First-principles data

Within HSE, F6HgTa (C2/m, No. 12) is found to have a total spin moment of 0.00 μB per formula unit.